Calculated properties

r2SCAN meta-GGA gives MgCrO4 (I41/a) a net moment of 0.00 μB per atom.

HSE06 hybrid DFT gives a (314̄2) slab of Sr₆ScGa(BO₃)₆ (R3̄) (2 O termination above Sr₂B₃O₄, from the bulk band edges) a surface electron affinity of 0.11 eV.

r2SCAN meta-GGA predicts that a (112̄0) slab of Sc₂PAs (P6₃/mmc) (film thickness 5.6 Å) has a surface electron affinity of 4.21 eV.

r2SCAN+rVV10 predicts that C₁₄H₂₀FNOS (P2₁) has a distance to the next valence band of 0.00 eV.

r2SCAN meta-GGA gives BaSr3Cu (Pm-3m) a bulk modulus of 16 GPa.

r2SCAN meta-GGA predicts that La2Pd2Ga (C2/m) has an energy of formation of -0.82 eV per atom.

r2SCAN meta-GGA gives orthorhombic Mo₅TeO₁₆ a bulk modulus of 74 GPa.

r2SCAN meta-GGA predicts that Nb₄Au₃ (P6/mmm) has a density of 12.80 g/cm³, a mean distance to the nearest neighbour of 2.663 Å, a lattice constant a of 5.315 Å, a lattice constant c of 5.105 Å and a mean distance from the Au site to its 4 nearest neighbours of 2.657 Å.

r2SCAN+rVV10 gives LaBi₅ (Cmmm) a field gradient Vzz (La) of -2.04 ×10²¹ V/m², a field gradient's asymmetry (La) of 0.45, a quadrupole coupling size (La) of 10.2 MHz and a highest NQR line (La) of 2.13 MHz.

r2SCAN meta-GGA gives a (100) slab of ZrTi₅N₄ (C2/m) a surface energy of 1.67 J/m².

r2SCAN meta-GGA predicts that LaIr₂AlB (Cmcm) has a plasma frequency of 3.59 eV, a rms Fermi velocity of 4.09 ×10⁵ m/s, a resistivity times mean free path of 16.6 ×10⁻¹⁶ Ω m², a lowest plasma frequency of 2.42 eV, a highest plasma frequency of 4.30 eV and a resistivity times mean free path along best axis of 11.7 ×10⁻¹⁶ Ω m².

r2SCAN+rVV10 gives a (110) slab of AgAlTeS (Cc) (Ag termination above Te, from the bulk band edges) a surface electron affinity of 3.50 eV.

r2SCAN meta-GGA predicts that BaCO₃ (R3m) has a rms displacement at 298 K (Ba, c) of 0.110 Å, a rms displacement at 298 K (Ba, perpendicular to c) of 0.090 Å, a rms displacement at 298 K (C, c) of 0.110 Å, a rms displacement at 298 K (C, perpendicular to c) of 0.091 Å, a rms displacement at 298 K (O, c) of 0.153 Å and a rms displacement at 298 K (O, perpendicular to c) of 0.104 Å.

HSE06 hybrid DFT gives SiS2 (P3221) (at 3 GPa) a calculated band gap of 3.29 eV.

HSE06 hybrid DFT predicts that SrCa₂ZnO₄ (Cmcm) has a calculated least direct gap of 4.63 eV and a calculated band gap with spin-orbit coupling of 4.63 eV.

r2SCAN+rVV10 predicts that Fm-3m Co2MnSi(111) on P63/mmc V2GaC(0001) has a work of separation of 4.81 J/m², a shortest distance across of 2.07 Å and a contact potential of -1.12 eV.

HSE06+SOC gives electrons in GeSb2Se4 (R-3m) a highest power factor over relaxation time (300 K) of 11 ×10¹⁰ W/(m K² s) and a highest power factor over relaxation time (600 K) of 36 ×10¹⁰ W/(m K² s).

r2SCAN shifted to the HSE06 gap gives Lu₂O₂Se (P3̄m1) a refractive index at 589 nm (across c) of 2.35 and a refractive index at 589 nm (along c) of 2.39.

r2SCAN meta-GGA predicts that La₂Co₁₂Si₇ (P6̄) has a mean Bader basin volume (La) of 18.5 Å³, a mean Bader basin volume (Co) of 12.4 Å³ and a mean Bader basin volume (Si) of 12.5 Å³.

r2SCAN+rVV10 predicts that Cd3Te2S (P3m1) has an electron density of states mass of 0.11 m_e, an effective density of conduction states at 300 K of 9.5e+17 per cm³, a distance to the next conduction band of 1.74 eV, a hole mass of 0.63 m_e, a hole density of states mass of 1.4 m_e and an effective density of valence states at 300 K of 4.3e+19 per cm³.

r2SCAN+rVV10 gives ZnIn₂SnSb₄ (I4̄2m) a volume of 32.9 Å³ per atom.

DFT-LDA predicts that Ba₂SrInO (P4/mmm) has a density of states within about 0.2 eV of the Fermi level of 0.728 states/eV per atom.

r2SCAN+SOC gives holes in BaAg2GeS4 (I-42m) a Seebeck coefficient at 600 K (doping 1e+18 per cm³) of 519 μV/K, a Seebeck coefficient at 600 K (doping 1e+19 per cm³) of 323 μV/K, a Seebeck coefficient at 600 K (doping 1e+20 per cm³) of 147 μV/K and a Seebeck coefficient at 600 K (doping 1e+21 per cm³) of 74 μV/K.

PBEsol+DMFT gives the (11-20) surface of PtPdNi2 (R-3m) (5.3 Å film) a largest lasting moment of a d shell in the paramagnet of 0.832 μB and a largest instantaneous moment of a d shell of 1.055 μB.